Calculated properties

When rocksalt magnesium sulfide (MgS) (space group Fm-3m) is calculated with PET-OMAD-S (machine-learned potential), the mean linear thermal expansion coefficient at 300 K is 19.58 10⁻⁶/K, the mean Grüneisen parameter at 300 K is 1.958, the heat capacity at constant pressure at 300 K is 46.68 J/(mol K) and the entropy at 298.15 K is 51.00 J/(mol K). As measured, it has a linear thermal expansion coefficient of 14.6 10⁻⁶/K (cubic), a heat capacity of 45.6 J/(mol K) (298 K) and a standard entropy of 50.3 J/(mol K) (cubic, 298 K). We ran PBEsol+DMFT on VNbWP3 (space group R3) and found that its electronic heat capacity coefficient γ is 8.190 mJ/(mol K²). We ran r²SCAN on Hf2PtN (space group Cmcm) and found that its energy above hull is 118 meV/atom, its cohesive energy is 7.25 eV/atom, its states at Fermi level is 0.60 per eV per atom, its unenhanced Sommerfeld coefficient is 5.68 mJ/(mol K²), its density is 15.7 g/cm³ and its formation energy with spin-orbit coupling is -1.447 eV/atom. We ran r²SCAN on ScTiCo2 (space group Fm-3m) and found that its energy above hull is 33 meV/atom, its cohesive energy is 4.88 eV/atom, its states at Fermi level is 0.36 per eV per atom, its unenhanced Sommerfeld coefficient is 3.40 mJ/(mol K²) and its density is 6.10 g/cm³.